DFT results

Ag4 Co1 S3 (space group #7) by r2SCAN+rVV10 -> ΔEf -0.20 eV per atom
Hf1 Pb2 (space group #63) by LAK (remark: doubtful: it includes the strain energy of another functional's geometry) -> ΔEf 0.32 eV per atom
B1 Ta4 Te5 (space group #12) by r²SCAN -> ΔEf -0.47 eV per atom
Al1 Ca2 Rh5 Si2 (space group #127) by r²SCAN -> ΔEf -0.88 eV per atom
SrZn2MoN4 (space group P41212) by r²SCAN -> ΔEf -0.58 eV per atom
ordered Ga1.5Al0.5PBi (space group #160) by LDA -> ΔEf -0.10 eV per atom
Y4Se3S2 (space group C2/m) by r2SCAN+rVV10 -> ΔEf -2.23 eV per atom
NaAlSnPbO6 (space group R3) by SCAN -> ΔEf -1.97 eV per atom
Al2 Bi1 Sb1 (space group #115) by r²SCAN -> ΔEf -0.13 eV per atom
Y3LiAl2 (space group P4/mmm) by r²SCAN -> ΔEf -0.31 eV per atom
Nb1 Ni1 Te5 (space group #63) by r2SCAN+rVV10 -> ΔEf -0.38 eV per atom
ordered In0.5Ga0.5P0.5As0.5 (space group #156) by r2SCAN+D3(BJ) -> ΔEf -0.40 eV per atom
In2 Sb4 Sn1 Zn1 (space group #7) by r2SCAN+rVV10 -> ΔEf -0.13 eV per atom
Ag1 Au2 V1 (space group #123) by r²SCAN -> ΔEf -0.13 eV per atom
Ca1 Mg5 Pd2 (space group #71) by r²SCAN -> ΔEf -0.41 eV per atom
Ti5NbCo6 (space group Immm) by r²SCAN -> ΔEf -0.35 eV per atom